Calculated properties

Task: estimate the r²SCAN result for trigonal MoAlSi (molybdenum aluminum silicide) [P3212, No. 153].
Answer: volume of the conventional unit cell 127.4 Å³, number of atoms in the cell 9 and volume per atom 14.16 Å³

Task: estimate the LDA result for Ni2Ag3Cu11 [P3m1].
Answer: volume of the unit cell (Z = 1) 191.0 Å³

Task: estimate the r²SCAN result for rhombohedral NaYC2O6 [R-3, No. 148].
Answer: volume of the unit cell (hexagonal axes) 360.9 Å³ and number of formula units Z 3

Q: What does r²SCAN give for Na6ZnS4 [P63mc]?
A: The unit cell volume (22 atoms) is 468.1 Å³ and the volume per atom is 21.28 Å³.

Q: What does GAM give for tetragonal AgCs5O2Te [P4/mmm, No. 123]?
A: The cell volume V is 385.4 Å³ and the number of formula units Z is 1.

Task: estimate the r²SCAN+rVV10 result for orthorhombic LiIn2Br3 (lithium indium bromide) [Pnma, No. 62].
Answer: unit cell volume (Z = 4) 725.3 Å³

Task: estimate the r²SCAN result for tetragonal URuSb2 (uranium ruthenium antimonide) [P4/nmm, No. 129].
Answer: unit cell volume (8 atoms) 183.2 Å³

Q: What does LDA give for tetragonal intermetallic Mg2Ti6Zn [I4/mmm, No. 139]?
A: The unit cell volume is 300.6 Å³ and the number of formula units Z is 2.

Q: What does r²SCAN+rVV10 give for Li2Ac2Sn3 [Cmcm]?
A: The conventional cell volume is 779.2 Å³ and the number of atoms in the cell is 28.

Q: What does PET-MAD-S 1.6 (machine-learned potential) give for hexagonal Si3C [P63mc, No. 186]?
A: The cell volume V is 116.6 Å³, the number of formula units Z is 2 and the volume per atom is 14.57 Å³.

Q: What does vdW-DF-cx give for trigonal NdOsCl (neodymium osmium chloride) [P-3m1, No. 164]?
A: The unit cell volume (Z = 2) is 156.8 Å³.

Q: What does SCAN+rVV10 give for tetragonal EuNiGe3 (europium nickel germanide) [I4mm, No. 107]?
A: The cell volume is 177.4 Å³, the number of formula units Z is 2 and the volume per atom is 17.74 Å³.

Task: estimate the r²SCAN+D3 result for rhombohedral LiI·6H2O [R-3, No. 148].
Answer: conventional cell volume (hexagonal axes, Z = 3) 597.6 Å³

Task: estimate the CHGNet 0.3.0 (machine-learned potential) result for tetragonal Ni2SrBa3Sb2O12 [P-4m2, No. 115].
Answer: unit cell volume 275.4 Å³ and number of formula units Z 1

Q: What does r²SCAN give for trigonal Np2AsON [P3m1, No. 156]?
A: The unit-cell volume (Z = 1) is 87.80 Å³.

Q: What does rev-vdW-DF2 give for MoW3S4Se4 [Pm]?
A: The volume of the unit cell is 231.6 Å³ and the number of atoms in the cell is 12.

Task: estimate the MACE-MPA-0 (machine-learned potential) result for rhombohedral intermetallic La2Rh3Al [R-3m, No. 166].
Answer: volume of the conventional unit cell (hexagonal axes) 351.1 Å³ and number of formula units Z 3

Task: estimate the HSE06 result for ZnPo [F-43m].
Answer: volume of the conventional unit cell 256.8 Å³ and number of formula units Z 4

Task: estimate the r²SCAN result for tetragonal MoGeSi [P4/nmm, No. 129].
Answer: conventional cell volume (6 atoms) 85.26 Å³

Q: What does PBE give for cubic perovskite Rh3YB?
A: The cell volume (Z = 1) is 74.69 Å³.

Q: What does PET-OMAD-S (machine-learned potential) give for rhombohedral intermetallic Os2MgZn4Ga [R-3m, No. 166]?
A: The volume of the unit cell (hexagonal axes, 24 atoms) is 336.7 Å³.

Task: estimate the r²SCAN result for Mg2Ag5Zn [Pbam].
Answer: volume of the unit cell 273.4 Å³ and number of atoms in the cell 16

Task: estimate the PBEsol result for cubic Ag2S (silver sulfide) [Pn-3m, No. 224].
Answer: conventional cell volume (6 atoms) 151.1 Å³

Q: What does r²SCAN give for L21 GaNi2Sc?
A: The conventional cell volume (16 atoms) is 214.4 Å³.